At the r2SCAN level, Ba2Nb5O9 (101) [P4/mmm] (outermost layer half a layer of O, subsurface Nb2O2, 2 O and BaNbO) shows a vacuum work function of 3.12 eV.

According to r2SCAN, Hf2Pt2InSb (001) [I-42d] (outermost layer 2 Pt, subsurface Hf2InSb) has a vacuum work function of 4.30 eV.

At the r2SCAN level, SrAu6In4 (11-20) [P-6] (outermost layer half a layer of In, subsurface SrIn) shows a vacuum work function of 3.63 eV.

At the r2SCAN level, the (101) surface of CaPd2P2 [I4/mmm] (ending in Ca over Pd) shows a vacuum work function of 1.93 eV.

According to r²SCAN+rVV10, the (301) surface of Ta4Nb4Ru [I4/mmm] has a vacuum work function of 4.67 eV.

According to r2SCAN, SrAuZn3 (112) [I4mm] (outermost layer Au, subsurface SrZn2) has a vacuum work function of 3.42 eV.

At the r2SCAN level, YbIrIn5 (100) [P4/mmm] (outermost layer half a layer of In, subsurface YbIrIn2) shows a vacuum work function of 4.05 eV.

According to r²SCAN+rVV10, the (100) surface of ThSb [Fm-3m] has a vacuum work function of 3.48 eV.